* Sr4PdGa in C2/c: r²SCAN plasma energy 1.83 eV, r.m.s. Fermi speed 2.89 ×10⁵ m/s, ρ_0 × λ 45.7 ×10⁻¹⁶ Ω m², smallest intraband plasma frequency 1.71 eV, largest principal value of ω_p 1.97 eV, electrical resistivity times electron mean free path (ρ·λ) for transport along the best axis 40.9 ×10⁻¹⁶ Ω m²
* LaMnSb2 in P4/nmm: r2SCAN+rVV10 plasma energy 3.38 eV, r.m.s. Fermi speed 8.74 ×10⁵ m/s, ρ_0 × λ 42.0 ×10⁻¹⁶ Ω m², smallest intraband plasma frequency 0.80 eV, largest principal value of ω_p 4.11 eV, electrical resistivity times electron mean free path (ρ·λ) for transport along the best axis 28.8 ×10⁻¹⁶ Ω m²
* LaAuGe3 in I4mm: r²SCAN plasma energy 5.21 eV, r.m.s. Fermi speed 7.33 ×10⁵ m/s, ρ_0 × λ 15.1 ×10⁻¹⁶ Ω m², smallest intraband plasma frequency 2.90 eV, largest principal value of ω_p 6.04 eV, electrical resistivity times electron mean free path (ρ·λ) for transport along the best axis 11.6 ×10⁻¹⁶ Ω m²
* Ru2Rh3Pt3 in Immm: r²SCAN plasma energy 6.75 eV, r.m.s. Fermi speed 5.05 ×10⁵ m/s, ρ_0 × λ 5.81 ×10⁻¹⁶ Ω m², smallest intraband plasma frequency 5.94 eV, largest principal value of ω_p 7.20 eV, electrical resistivity times electron mean free path (ρ·λ) for transport along the best axis 5.14 ×10⁻¹⁶ Ω m²
* Heusler Au2ZrIn in Fm-3m: r²SCAN plasma energy 5.35 eV, r.m.s. Fermi speed 8.47 ×10⁵ m/s, ρ_0 × λ 14.6 ×10⁻¹⁶ Ω m²
* Zr7Ir2Te2 in Imm2: r²SCAN plasma energy 2.92 eV, r.m.s. Fermi speed 2.84 ×10⁵ m/s, ρ_0 × λ 17.1 ×10⁻¹⁶ Ω m², smallest intraband plasma frequency 1.72 eV, largest principal value of ω_p 4.39 eV, electrical resistivity times electron mean free path (ρ·λ) for transport along the best axis 7.93 ×10⁻¹⁶ Ω m²
* CaLa4Co2 in P-1: r²SCAN plasma energy 1.73 eV, r.m.s. Fermi speed 2.20 ×10⁵ m/s, ρ_0 × λ 39.5 ×10⁻¹⁶ Ω m², smallest intraband plasma frequency 1.28 eV, largest principal value of ω_p 2.03 eV, electrical resistivity times electron mean free path (ρ·λ) for transport along the best axis 31.0 ×10⁻¹⁶ Ω m²
* Ti5VZn4 in P4/mmm: r²SCAN plasma energy 1.48 eV, r.m.s. Fermi speed 1.84 ×10⁵ m/s, ρ_0 × λ 45.7 ×10⁻¹⁶ Ω m², smallest intraband plasma frequency 1.07 eV, largest principal value of ω_p 1.65 eV, electrical resistivity times electron mean free path (ρ·λ) for transport along the best axis 37.3 ×10⁻¹⁶ Ω m²
* CaRh4In8 in I4/mmm: r²SCAN plasma energy 4.03 eV, r.m.s. Fermi speed 4.98 ×10⁵ m/s, ρ_0 × λ 16.5 ×10⁻¹⁶ Ω m², smallest intraband plasma frequency 3.34 eV, largest principal value of ω_p 4.34 eV, electrical resistivity times electron mean free path (ρ·λ) for transport along the best axis 14.4 ×10⁻¹⁶ Ω m²
* W2CrFe3 in R-3m: r²SCAN plasma energy 2.39 eV, r.m.s. Fermi speed 1.41 ×10⁵ m/s, ρ_0 × λ 13.3 ×10⁻¹⁶ Ω m², smallest intraband plasma frequency 2.23 eV, largest principal value of ω_p 2.46 eV, electrical resistivity times electron mean free path (ρ·λ) for transport along the best axis 12.7 ×10⁻¹⁶ Ω m²
* YNi4Cu in P-6m2: r²SCAN plasma energy 3.73 eV, r.m.s. Fermi speed 2.95 ×10⁵ m/s, ρ_0 × λ 12.5 ×10⁻¹⁶ Ω m², smallest intraband plasma frequency 3.57 eV, largest principal value of ω_p 4.02 eV, electrical resistivity times electron mean free path (ρ·λ) for transport along the best axis 10.3 ×10⁻¹⁶ Ω m²
* RhSn2 in Cmce: r²SCAN plasma energy 3.79 eV, r.m.s. Fermi speed 6.22 ×10⁵ m/s, ρ_0 × λ 22.7 ×10⁻¹⁶ Ω m², smallest intraband plasma frequency 1.86 eV, largest principal value of ω_p 4.46 eV, electrical resistivity times electron mean free path (ρ·λ) for transport along the best axis 16.8 ×10⁻¹⁶ Ω m²